Computed values

Crystal & Symmetry & Functional & Result & expt. \\
\hline
Fr2CsTe2 & R-3m & r²SCAN+rVV10 & density 5.35 g/cm³; energy above competing phases 39 meV/atom & - \\
ZrPtGe & F-43m & DFT (PBEsol) & lowest optical phonon at the zone centre (negative if imaginary) 177.8 cm⁻¹; mean electronic relative permittivity 17.23; mean lattice thermal conductivity at 300 K 15.30 W/(m K); mean lattice thermal conductivity at 300 K with a single isotope of each element 15.96 W/(m K); long-wavelength refractive index (mean over directions) 4.151; birefringence (extraordinary less ordinary index) 0.000 & - \\
stannite-type Cu2HgSnSe4 & - & r2SCAN meta-GGA & density 6.41 g/cm³; energy above competing phases -1 meV/atom; cohesive energy 3.04 eV/atom; states at Fermi level 0.01 per eV per atom & density 6.45 g/cm³ (tetragonal, experimental density) \\
Sr11Te9Cl4 & R-3m & HSE06 hybrid DFT & calculated band gap 2.60 eV & - \\
Tl4SnSe3S & Cc & HSE06 hybrid DFT & calculated band gap 1.70 eV & - \\
Li3P2O2N3 & P21 & HSE06 hybrid DFT & calculated band gap 7.15 eV & - \\
KICl2 & P4/mmm & HSE06 hybrid DFT & calculated least direct gap 2.28 eV & - \\
beta-Li3Sb & - & MS2 & hole mass (harmonic mean over directions) 0.294 m_e & - \\